## Sn2(SO4)3 (space group P-1), F-on-O substitution, 2i, frac. coords. 0.32 0.39 0.86, growth conditions minimizing the defect's E_form
r2SCAN+rVV10 with HSE06 band edges results
defect formation energy at the valence band maximum (q = +1): -1.01 eV
defect formation energy at the valence band maximum (q = 0): 2.13 eV
defect formation energy at the valence band maximum (q = -1): 3.46 eV

## ZnAlON (space group Pmc2_1), S-on-N substitution, host decomposition products as atomic reservoirs
r2SCAN with HSE06 band edges results
defect formation energy at the valence band maximum (q = 0): 3.82 eV